Calculated properties

compound	space group	functional	field gradient Vzz (La) [×10²¹ V/m²]	field gradient's asymmetry (La)	quadrupole coupling size (La) [MHz]	highest NQR line (La) [MHz]	field gradient Vzz (Ru) [×10²¹ V/m²]	field gradient's asymmetry (Ru)
LaRu₂GeAs	I4mm, tetragonal	r2SCAN meta-GGA	-11.4	0.00	56.6	12.1	1.20	0.83